| Crystal | Symmetry | Method | Electronic permittivity | Refractive index | Birefringence | Reflectance below the gap | Electronic polarisability [Å³ per formula unit] |
|---|---|---|---|---|---|---|---|
| cubic Ba$_4$GeP$_4$ | P$\bar{4}$3n, cubic | HSE06 | 7.44 | 2.73 | 0.000 | 0.215 | 45.7 |
| RbBaPS4 | Pnma | HSE06 | 3.82 | 1.95 | 0.052 | 0.104 | 22.3 |